Simulation summary

orthorhombic Mg<sub>2</sub>CuIn (space group Amm2) by DFT (r2SCAN) → volume of the unit cell (Z = 2) 154.4 Å³
tetragonal LaCo<sub>2</sub>Ge<sub>2</sub> (space group I4/mmm) by DFT (r2SCAN) → volume of the unit cell (10 atoms) 173.6 Å³
trigonal Pt<sub>14</sub>Te<sub>25</sub> (space group P3) by r²SCAN+rVV10 → volume of the unit cell (Z = 1) 947.3 Å³, volume per atom 24.29 Å³
BaSrPdO3 (space group Imm2) by DFT (PBEsol) → volume of the unit cell (12 atoms) 193.1 Å³
tetragonal NbTa<sub>8</sub> (space group I4/mmm) by r²SCAN+D3(BJ) → volume of the unit cell 320.2 Å³, number of atoms in the cell 18, volume per atom 17.79 Å³
rhombohedral GaAlN<sub>2</sub> (space group R3m) by DFT-LDA → volume of the unit cell (hexagonal axes, 12 atoms) 130.8 Å³
trigonal PtS<sub>2</sub> (space group P-3m1) by r²SCAN+rVV10 (remark: doubtful: it relaxed to a cell whose proportions differ from the given one's by over 8%) → volume of the unit cell 56.13 Å³, number of formula units Z 1
trigonal PbAl<sub>2</sub>SnO<sub>6</sub> (space group P-3m1) by DFT (PBE) → volume of the unit cell 125.3 Å³, number of formula units Z 1, volume per atom 12.53 Å³
Zn2As2O7 (space group P-1) by DFT (r2SCAN) → volume of the unit cell 264.3 Å³, number of formula units Z 2
cubic Ba<sub>2</sub>Si (space group Fm-3m) by rSCAN → volume of the unit cell 517.4 Å³, number of atoms in the cell 12
double perovskite Ca<sub>2</sub>ZnWO<sub>6</sub> by PET-OMAD-S (machine-learned potential) → volume of the unit cell 231.1 Å³, number of atoms in the cell 20
BaSc2B2O7 (space group R32) by DFT (r2SCAN) → volume of the unit cell (hexagonal axes) 640.8 Å³, number of atoms in the cell 36
tetragonal Zr<sub>12</sub>InSn<sub>3</sub> (space group P4/mmm) by DFT (r2SCAN) → volume of the unit cell (Z = 1) 356.5 Å³, volume per atom 22.28 Å³
orthorhombic CaTiN<sub>2</sub> (space group Pmmn) by PET-OMAD-S (machine-learned potential) → volume of the unit cell (Z = 2) 105.0 Å³
Ti3Fe2Ru (space group P-3m1) by DFT (r2SCAN) → volume of the unit cell 79.74 Å³, number of atoms in the cell 6
monoclinic Mg<sub>4</sub>Zr<sub>7</sub>N<sub>11</sub> (space group C2/m) by r²SCAN+rVV10 → volume of the unit cell 506.0 Å³, number of atoms in the cell 44
cubic SrSnS<sub>3</sub> (space group Pm-3m) by PET-MAD-S 1.6 (machine-learned potential) → volume of the unit cell (Z = 1) 124.2 Å³
Ca4Nb2O9 (space group P21/c) by DFT (r2SCAN) → volume of the unit cell (60 atoms) 765.0 Å³
LiScSSe (space group Cc) by DFT (PBEsol) → volume of the unit cell (16 atoms) 384.0 Å³
tetragonal BaNiSi (space group P4/nmm) by DFT (PBEsol) → volume of the unit cell 154.6 Å³, number of formula units Z 2, volume per atom 25.77 Å³
monoclinic Pt<sub>3</sub>S<sub>3</sub>TeSe<sub>2</sub> (space group Cm) by r²SCAN+D3(BJ) → volume of the unit cell (Z = 2) 375.3 Å³
tetragonal W<sub>4</sub>Rh (space group I4/m) by rev-vdW-DF2 → volume of the unit cell 156.4 Å³, number of formula units Z 2
orthorhombic GdNi<sub>8</sub>As<sub>2</sub>P<sub>3</sub> (space group Pmmn) by PBE+U → volume of the unit cell 371.8 Å³, number of formula units Z 2
monoclinic Mg<sub>2</sub>ZnO<sub>3</sub> (space group C2/m) by MACE-MPA-0 (machine-learned potential) → volume of the unit cell (Z = 2) 117.9 Å³